DFT results

formula	symmetry	functional	energy above hull [meV/atom]	cohesive energy [eV/atom]	states at Fermi level [per eV per atom]	unenhanced Sommerfeld coefficient [mJ/(mol K²)]	density [g/cm³]
NbTi2B4	No. 71	r2SCAN	36	6.74	0.29	4.83	5.54